[r²SCAN] Sc3Mg4Au4 in Immm: unit cell volume = 445.7 Å³, number of formula units Z = 2
[r2SCAN+U+rVV10] AgCuNpCl6 in P-31c: cell volume (Z = 2) = 433.6 Å³, volume per atom = 24.09 Å³
[MACE-MPA-0 (machine-learned potential)] GaAlSbAs in R3m: conventional cell volume (hexagonal axes) = 316.5 Å³, number of formula units Z = 3
[GGA-PBE] fcc Co: conventional cell volume = 43.86 Å³, number of atoms in the cell = 4
[r2SCAN+U] BaCo2F6 in Fm-3m: conventional cell volume = 531.0 Å³, number of formula units Z = 4
[LDA] AuRhO2 in P63/mmc: unit cell volume (Z = 2) = 98.03 Å³, volume per atom = 12.25 Å³
[r²SCAN] AuCu3-type LuGa3: volume of the conventional unit cell = 72.52 Å³, number of formula units Z = 1
[MACE-MPA-0 (machine-learned potential)] In2SnTeO8 in Cmmm: unit cell volume = 310.1 Å³, number of formula units Z = 2
[PET-OMAD-S (machine-learned potential)] AgZnGaS3 in Cm: volume of the unit cell = 244.7 Å³, number of formula units Z = 2
[r²SCAN] ScRh4Al6 in P-6m2: conventional cell volume (Z = 1) = 171.4 Å³
[HSE] CdHgS2 in P3m1: unit cell volume (12 atoms) = 308.9 Å³
[r²SCAN] PmCu2BS4 in Ama2: unit cell volume (32 atoms) = 541.4 Å³
[r2SCAN+D3(BJ)] MgH4O2I2 in C2/m: cell volume = 342.1 Å³, number of formula units Z = 2
[GGA-PBEsol] CaNb2O6 in C2/m: volume of the unit cell (18 atoms) = 245.5 Å³, volume per atom = 13.64 Å³
[r2SCAN+rVV10] BiCrBPTe6 in P1: cell volume V (Z = 2) = 580.2 Å³
[OFR2] MgNiP in P4/nmm: volume of the unit cell (6 atoms) = 82.95 Å³